Simulation summary

Q: What does r2SCAN shifted to the HSE06 gap give for Na$_2$AmIO$_6$ [R$\bar{3}$]?
A: The computed energy difference ΔE (absorption onset minus band gap) is 0.02 eV, the direct absorption onset at α = 10 μm⁻¹ is 3.19 eV, the α$_{dir}$(589 nm) is 0.00 per μm and the maximum theoretical PV efficiency for a 0.5-micrometer-thick absorber (direct absorption only) is 8.0 %.

Task: estimate the r2SCAN shifted to the HSE06 gap result for osmium sesquisilicide (Os$_2$Si$_3$) [Pbcn].
Answer: computed energy difference ΔE (absorption onset minus band gap) 0.18 eV, direct absorption onset at α = 10 μm⁻¹ 2.35 eV, α$_{dir}$(589 nm) 4.3 per μm and maximum theoretical PV efficiency for a 0.5-micrometer-thick absorber (direct absorption only) 25.9 %

Q: What does r2SCAN shifted to the HSE06 gap give for SrLaCu2AmO6 [I4mm]?
A: The computed energy difference ΔE (absorption onset minus band gap) is 0.19 eV, the direct absorption onset at α = 10 μm⁻¹ is 2.76 eV, the α$_{dir}$(589 nm) is 0.00 per μm and the maximum theoretical PV efficiency for a 0.5-micrometer-thick absorber (direct absorption only) is 12.0 %.

Q: What does r2SCAN shifted to the HSE06 gap give for silver orthophosphate (Ag$_3$PO$_4$) [Pmn2$_1$]?
A: The computed energy difference ΔE (absorption onset minus band gap) is 0.71 eV, the direct absorption onset at α = 10 μm⁻¹ is 3.67 eV, the α$_{dir}$(589 nm) is 0.00 per μm and the maximum theoretical PV efficiency for a 0.5-micrometer-thick absorber (direct absorption only) is 8.3 %.

Q: What does r2SCAN+rVV10 shifted to the HSE06 gap give for USe2Cl2 [C2/m]?
A: The computed energy difference ΔE (absorption onset minus band gap) is 0.07 eV, the direct absorption onset at α = 10 μm⁻¹ is 2.46 eV, the α$_{dir}$(589 nm) is 1.9 per μm and the maximum theoretical PV efficiency for a 0.5-micrometer-thick absorber (direct absorption only) is 19.5 %.

Q: What does r2SCAN+rVV10 shifted to the HSE06 gap give for AgBr7 [P-1]?
A: The computed energy difference ΔE (absorption onset minus band gap) is 0.29 eV, the direct absorption onset at α = 10 μm⁻¹ is 2.52 eV, the α$_{dir}$(589 nm) is 0.00 per μm and the maximum theoretical PV efficiency for a 0.5-micrometer-thick absorber (direct absorption only) is 13.4 %.

Task: estimate the r2SCAN+rVV10 shifted to the HSE06 gap result for C4H6NO5Rh [P21/c].
Answer: computed energy difference ΔE (absorption onset minus band gap) 0.03 eV, direct absorption onset at α = 10 μm⁻¹ 2.86 eV, α$_{dir}$(589 nm) 0.00 per μm and maximum theoretical PV efficiency for a 0.5-micrometer-thick absorber (direct absorption only) 10.7 %

Task: estimate the r2SCAN shifted to the HSE06 gap result for Ag$_2$InAlO$_4$ [P$\bar{3}$m1].
Answer: computed energy difference ΔE (absorption onset minus band gap) 1.82 eV, direct absorption onset at α = 10 μm⁻¹ 4.45 eV, α$_{dir}$(589 nm) 0.00 per μm and maximum theoretical PV efficiency for a 0.5-micrometer-thick absorber (direct absorption only) 0.6 %

Q: What does r2SCAN shifted to the HSE06 gap give for Cu$_2$CdGeSe$_2$S$_2$ [C2]?
A: The computed energy difference ΔE (absorption onset minus band gap) is 0.04 eV, the direct absorption onset at α = 10 μm⁻¹ is 2.20 eV, the α$_{dir}$(589 nm) is 8.7 per μm and the maximum theoretical PV efficiency for a 0.5-micrometer-thick absorber (direct absorption only) is 31.8 %.

Q: What does r2SCAN+U shifted to the HSE06 gap give for InMoOF$_2$ [P4/mmm]?
A: The computed energy difference ΔE (absorption onset minus band gap) is 0.83 eV, the direct absorption onset at α = 10 μm⁻¹ is 2.90 eV, the α$_{dir}$(589 nm) is 0.45 per μm and the maximum theoretical PV efficiency for a 0.5-micrometer-thick absorber (direct absorption only) is 12.3 %.

Q: What does r2SCAN shifted to the HSE06 gap + SOC give for Al$_2$BiSb [I$\bar{4}$2d]?
A: The computed energy difference ΔE (absorption onset minus band gap) is 0.16 eV, the direct absorption onset at α = 10 μm⁻¹ is 1.94 eV, the α$_{dir}$(589 nm) is 25 per μm and the maximum theoretical PV efficiency for a 0.5-micrometer-thick absorber (direct absorption only) is 24.8 %.

Q: What does r2SCAN+rVV10 shifted to the HSE06 gap give for PdZrTe$_2$ [P3m1]?
A: The computed energy difference ΔE (absorption onset minus band gap) is 0.64 eV, the direct absorption onset at α = 10 μm⁻¹ is 1.81 eV, the α$_{dir}$(589 nm) is 19 per μm and the maximum theoretical PV efficiency for a 0.5-micrometer-thick absorber (direct absorption only) is 9.3 %.

Q: What does r2SCAN shifted to the HSE06 gap give for SrThN$_2$ [P6$_3$/mmc]?
A: The computed energy difference ΔE (absorption onset minus band gap) is 0.17 eV, the direct absorption onset at α = 10 μm⁻¹ is 2.63 eV, the α$_{dir}$(589 nm) is 2.7 per μm and the maximum theoretical PV efficiency for a 0.5-micrometer-thick absorber (direct absorption only) is 20.1 %.

Task: estimate the r2SCAN shifted to the HSE06 gap + SOC result for β-tellurium monoiodide.
Answer: computed energy difference ΔE (absorption onset minus band gap) 0.23 eV, direct absorption onset at α = 10 μm⁻¹ 1.71 eV, α$_{dir}$(589 nm) 22 per μm and maximum theoretical PV efficiency for a 0.5-micrometer-thick absorber (direct absorption only) 26.2 %

Task: estimate the r2SCAN+U+rVV10 shifted to the HSE06 gap result for TlMnCl$_4$ [Cccm].
Answer: computed energy difference ΔE (absorption onset minus band gap) 0.34 eV, direct absorption onset at α = 10 μm⁻¹ 3.45 eV, α$_{dir}$(589 nm) 1.4 per μm and maximum theoretical PV efficiency for a 0.5-micrometer-thick absorber (direct absorption only) 19.6 %

Task: estimate the r2SCAN+U shifted to the HSE06 gap result for Cr$_2$Ti$_3$Nb(PO$_4$)$_6$ [P1].
Answer: computed energy difference ΔE (absorption onset minus band gap) 0.00 eV, direct absorption onset at α = 10 μm⁻¹ 1.42 eV, α$_{dir}$(589 nm) 0.63 per μm and maximum theoretical PV efficiency for a 0.5-micrometer-thick absorber (direct absorption only) 23.4 %

Q: What does r2SCAN+rVV10 shifted to the HSE06 gap give for C₉H₁₀EuN₃O₉ [P-1]?
A: The computed energy difference ΔE (absorption onset minus band gap) is 0.08 eV, the direct absorption onset at α = 10 μm⁻¹ is 5.64 eV, the α$_{dir}$(589 nm) is 0.00 per μm and the maximum theoretical PV efficiency for a 0.5-micrometer-thick absorber (direct absorption only) is 9.7 %.

Q: What does r2SCAN+rVV10 shifted to the HSE06 gap give for RbMnP [P4/nmm]?
A: The computed energy difference ΔE (absorption onset minus band gap) is 0.03 eV, the direct absorption onset at α = 10 μm⁻¹ is 2.40 eV, the α$_{dir}$(589 nm) is 3.4 per μm and the maximum theoretical PV efficiency for a 0.5-micrometer-thick absorber (direct absorption only) is 22.9 %.

Q: What does r2SCAN shifted to the HSE06 gap give for Na$_3$YPu$_2$S$_6$ [C2/m]?
A: The computed energy difference ΔE (absorption onset minus band gap) is 0.65 eV, the direct absorption onset at α = 10 μm⁻¹ is 2.82 eV, the α$_{dir}$(589 nm) is 0.00 per μm and the maximum theoretical PV efficiency for a 0.5-micrometer-thick absorber (direct absorption only) is 7.6 %.

Task: estimate the r2SCAN+rVV10 shifted to the HSE06 gap result for Cs$_3$NaAg$_2$Bi$_2$ [Pm].
Answer: computed energy difference ΔE (absorption onset minus band gap) 0.35 eV, direct absorption onset at α = 10 μm⁻¹ 1.89 eV, α$_{dir}$(589 nm) 26 per μm and maximum theoretical PV efficiency for a 0.5-micrometer-thick absorber (direct absorption only) 25.0 %

Q: What does r2SCAN+rVV10 shifted to the HSE06 gap give for CsPt2Se3 [R-3m]?
A: The computed energy difference ΔE (absorption onset minus band gap) is 0.08 eV, the direct absorption onset at α = 10 μm⁻¹ is 2.06 eV, the α$_{dir}$(589 nm) is 13 per μm and the maximum theoretical PV efficiency for a 0.5-micrometer-thick absorber (direct absorption only) is 25.3 %.

Q: What does r2SCAN shifted to the HSE06 gap give for Cd$_2$MnS$_3$ [Cm]?
A: The computed energy difference ΔE (absorption onset minus band gap) is 0.06 eV, the direct absorption onset at α = 10 μm⁻¹ is 3.73 eV, the α$_{dir}$(589 nm) is 0.00 per μm and the maximum theoretical PV efficiency for a 0.5-micrometer-thick absorber (direct absorption only) is 9.4 %.

Q: What does r2SCAN+rVV10 shifted to the HSE06 gap give for SnAt$_2$ [P6$_3$mc]?
A: The computed energy difference ΔE (absorption onset minus band gap) is 0.39 eV, the direct absorption onset at α = 10 μm⁻¹ is 2.49 eV, the α$_{dir}$(589 nm) is 1.6 per μm and the maximum theoretical PV efficiency for a 0.5-micrometer-thick absorber (direct absorption only) is 22.5 %.

Q: What does r2SCAN+rVV10 shifted to the HSE06 gap give for RbPuGeS3 [P21/m]?
A: The computed energy difference ΔE (absorption onset minus band gap) is 0.19 eV, the α$_{dir}$(589 nm) is 4.7 per μm and the maximum theoretical PV efficiency for a 0.5-micrometer-thick absorber (direct absorption only) is 26.8 %.